Computed values

DFT-PBEsol predicts that Al₅As₃Sb₂ in Cm has a volume of the conventional unit cell (20 atoms) of 506.4 Å³ and a volume per atom of 25.32 Å³. r2SCAN+rVV10 predicts that Rb₂LiAlH₆ in P-3m1 has a volume of the conventional unit cell of 141.9 Å³ and a number of atoms in the cell of 10. DFT-PBE predicts that PbCdF₄ in P4/mmm has a volume of the conventional unit cell of 94.31 Å³, a number of formula units Z of 1 and a volume per atom of 15.72 Å³. MACE-MPA-0 (machine-learned potential) gives Cu₆Pd₂Sn₃Sb in Pmm2 a volume of the conventional unit cell (12 atoms) of 213.6 Å³ and a volume per atom of 17.80 Å³. DFT-PBE predicts that Ti₃Zn₂B₅ in R-3m has a volume of the conventional unit cell (hexagonal axes, Z = 6) of 633.6 Å³. PBE+D3(BJ) predicts that wurtzite aluminum phosphide has a volume of the conventional unit cell (Z = 2) of 81.26 Å³. r2SCAN+U+rVV10 predicts that NiOCl in Pmmn has a volume of the conventional unit cell (Z = 2) of 88.44 Å³. PBEsol+D3(BJ) gives Ca₂CdO₃ in P-3m1 a volume of the conventional unit cell (Z = 1) of 78.15 Å³. SevenNet-0+D3(BJ) (machine-learned potential) predicts that Cd₃HgZn₂Te₆ in P3m1 has a volume of the conventional unit cell of 389.4 Å³, a number of atoms in the cell of 12 and a volume per atom of 32.45 Å³. r2SCANh gives MgCdSb₂ in P2₁/c a volume of the conventional unit cell (16 atoms) of 461.0 Å³. DFT (LDA) predicts that ZrRhSb in F-43m has a volume of the conventional unit cell of 239.6 Å³ and a number of formula units Z of 4. rVV10 gives WMoS₄ in P-6m2 a volume of the conventional unit cell (6 atoms) of 111.4 Å³.